{"formula": "rhombohedral K2MnGeBr6", "sg": "R-3", "xc": "r2SCAN+U+rVV10", "ΔEf [eV atom⁻¹]": -1.32}
{"formula": "tetragonal AgCu2AsSe4", "sg": "I-42m", "xc": "r2SCAN+D4", "ΔEf [eV atom⁻¹]": -0.16}
{"formula": "triclinic BaZn3(NH2)3F5", "sg": "P1", "xc": "DFT (r2SCAN)", "ΔEf [eV atom⁻¹]": -1.49}
{"formula": "calcite-type ferrous carbonate", "xc": "DFT (r2SCAN)", "ΔEf [eV atom⁻¹]": -1.44, "measured": "formation enthalpy = -736.99 kJ/mol (siderite, 298 K)"}
{"formula": "tetragonal Nb3Tc4Al2", "sg": "I4/mmm", "xc": "DFT (r2SCAN)", "ΔEf [eV atom⁻¹]": -0.47}
{"formula": "orthorhombic CaAg6Sn6", "sg": "Immm", "xc": "DFT (r2SCAN)", "ΔEf [eV atom⁻¹]": -0.05}
{"formula": "TaNbMoP3", "sg": "Cm", "xc": "SCAN", "remark": "doubtful: it includes the strain energy of another functional's geometry", "ΔEf [eV atom⁻¹]": -0.88}
{"formula": "hexagonal HoPdIn", "sg": "P-62m", "xc": "DFT (r2SCAN)", "ΔEf [eV atom⁻¹]": -0.92}